{"compound": "tetragonal MgNbRh2", "space_group": "I4/mmm, tetragonal", "method": "r²SCAN", "partial DOS of Nb 4d states at EF per eV and Nb atom": 0.61, "partial DOS of Rh 4d states at EF per eV and Rh atom": 0.31}
{"compound": "tetragonal CuTiZr", "space_group": "P4/mmm, tetragonal", "method": "r²SCAN", "partial DOS of Zr 4d states at EF per eV and Zr atom": 0.39, "partial DOS of Ti 3d states at EF per eV and Ti atom": 0.64, "partial DOS of Cu 3d states at EF per eV and Cu atom": 0.071}
{"compound": "hexagonal HfTiZr", "space_group": "P-6m2, hexagonal", "method": "r²SCAN", "partial DOS of Hf 5d states at EF per eV and Hf atom": 0.57, "partial DOS of Zr 4d states at EF per eV and Zr atom": 0.71, "partial DOS of Ti 3d states at EF per eV and Ti atom": 0.95}
{"compound": "tetragonal Pt9Sn2Y", "space_group": "P4/mmm, tetragonal", "method": "r²SCAN", "partial DOS of Y 4d states at EF per eV and Y atom": 0.12, "partial DOS of Pt 5d states at EF per eV and Pt atom": 0.52, "partial DOS of Sn 5s states at EF per eV and Sn atom": 0.048, "partial DOS of Sn 5p states at EF per eV and Sn atom": 0.12}
{"compound": "orthorhombic AsSc2Zr", "space_group": "Cmcm, orthorhombic", "method": "r²SCAN", "partial DOS of Sc 3d states at EF per eV and Sc atom": 1.07, "partial DOS of Zr 4d states at EF per eV and Zr atom": 1.36, "partial DOS of As 4s states at EF per eV and As atom": 0.010, "partial DOS of As 4p states at EF per eV and As atom": 0.10}
{"compound": "orthorhombic Al3Ni5", "space_group": "Pbam, orthorhombic", "method": "r²SCAN", "partial DOS of Ni 3d states at EF per eV and Ni atom": 0.58, "partial DOS of Al 3p states at EF per eV and Al atom": 0.27}
{"compound": "LiLaSb2", "space_group": "P4/nmm", "method": "r2SCAN+rVV10", "partial DOS of La 5d states at EF per eV and La atom": 0.14, "partial DOS of La 4f states at EF per eV and La atom": 0.047, "partial DOS of Sb 5s states at EF per eV and Sb atom": 0.019, "partial DOS of Sb 5p states at EF per eV and Sb atom": 0.27}
{"compound": "tetragonal Bi4La2Mg", "space_group": "P-4m2, tetragonal", "method": "r2SCAN+rVV10", "partial DOS of La 5d states at EF per eV and La atom": 0.19, "partial DOS of La 4f states at EF per eV and La atom": 0.069, "partial DOS of Bi 6s states at EF per eV and Bi atom": 0.010, "partial DOS of Bi 6p states at EF per eV and Bi atom": 0.39}
{"compound": "Y2Ni2Zn15", "space_group": "R-3m", "method": "r²SCAN", "partial DOS of Y 4d states at EF per eV and Y atom": 1.19, "partial DOS of Ni 3d states at EF per eV and Ni atom": 0.87, "partial DOS of Zn 3d states at EF per eV and Zn atom": 0.011}
{"compound": "tetragonal AsHfTi", "space_group": "I4/mmm, tetragonal", "method": "r²SCAN", "partial DOS of Hf 5d states at EF per eV and Hf atom": 0.37, "partial DOS of Ti 3d states at EF per eV and Ti atom": 0.82, "partial DOS of As 4s states at EF per eV and As atom": 0.004, "partial DOS of As 4p states at EF per eV and As atom": 0.041}
{"compound": "tetragonal AuSb4Y2", "space_group": "P-4m2, tetragonal", "method": "r2SCAN+rVV10", "partial DOS of Y 4d states at EF per eV and Y atom": 0.32, "partial DOS of Au 5d states at EF per eV and Au atom": 0.11, "partial DOS of Sb 5s states at EF per eV and Sb atom": 0.030, "partial DOS of Sb 5p states at EF per eV and Sb atom": 0.42}
{"compound": "orthorhombic Ga2PdPt3", "space_group": "Pmc21, orthorhombic", "method": "r²SCAN", "partial DOS of Pd 4d states at EF per eV and Pd atom": 0.37, "partial DOS of Pt 5d states at EF per eV and Pt atom": 0.37, "partial DOS of Ga 4s states at EF per eV and Ga atom": 0.071, "partial DOS of Ga 4p states at EF per eV and Ga atom": 0.29}
{"compound": "YbOs2Si2", "space_group": "I4/mmm", "method": "r²SCAN", "partial DOS of Yb 5d states at EF per eV and Yb atom": 0.51, "partial DOS of Yb 4f states at EF per eV and Yb atom": 2.66, "partial DOS of Os 5d states at EF per eV and Os atom": 0.90, "partial DOS of Si 3p states at EF per eV and Si atom": 0.15}
{"compound": "monoclinic Ag5Al2", "space_group": "C2/m, monoclinic", "method": "r²SCAN", "partial DOS of Ag 4d states at EF per eV and Ag atom": 0.050, "partial DOS of Al 3p states at EF per eV and Al atom": 0.43}
{"compound": "Sr2IrInN", "space_group": "P4/mmm", "method": "r²SCAN", "partial DOS of Sr 4d states at EF per eV and Sr atom": 0.36, "partial DOS of Ir 5d states at EF per eV and Ir atom": 0.57, "partial DOS of In 5s states at EF per eV and In atom": 0.067, "partial DOS of In 5p states at EF per eV and In atom": 1.12, "partial DOS of N 2p states at EF per eV and N atom": 0.25}
{"compound": "tetragonal CuMoPd6", "space_group": "P4/mmm, tetragonal", "method": "r²SCAN", "partial DOS of Mo 4d states at EF per eV and Mo atom": 0.94, "partial DOS of Pd 4d states at EF per eV and Pd atom": 0.43, "partial DOS of Cu 3d states at EF per eV and Cu atom": 0.25}